First-principles data

Crystal  Symmetry  Theory  Result
YCr₃(BO₃)₄  R32  r2SCAN+U  ab-plane hole mass 3.7 m0; hole effective mass along the c axis 3.7 m0
Hg₄SiS₆  Cc  r2SCAN  m*h,a 1.3 m0; hole effective mass along [010] 1.6 m0; effective mass of holes along c* 3.8 m0